| crystal | space group | method | result |
|---|---|---|---|
| EuUBr6 | C2/c, No. 15 | r²SCAN+rVV10 | mean Bader charge (Eu) 1.68 e; mean Bader charge (U) 2.18 e; mean Bader charge (Br) -0.64 e |
| ThAu2Al2 | P4/nmm, No. 129 | r²SCAN | mean Bader charge (Th) 1.84 e; mean Bader charge (Au) -2.58 e; mean Bader charge (Al) 1.66 e |